- ruthenium on a-Al2O3: r²SCAN (remark: a learned potential made the glass; this method failed a lab check: effective work function on HfO₂) WF_eff 4.54 eV
- crystalline Os3Ru on a-ZrO2, with 4.5 O/nm² at the interface: r²SCAN (remark: a learned potential made the glass; this method failed its lab check) WF_eff 5.056 eV